crystal, space group, method, result
CuBF4, Cmcm, r²SCAN, unit cell volume 286.1 Å³; number of atoms in the cell 24; volume per atom 11.92 Å³
Zr4GaSe4S4, F-43m, PBE, unit cell volume (52 atoms) 1269 Å³
Ni2TeSe6, P-31m, PBEsol, unit cell volume 176.9 Å³; number of formula units Z 1
tetragonal Heusler CoRh2Sb, -, WC, unit cell volume 115.0 Å³; number of atoms in the cell 8; volume per atom 14.38 Å³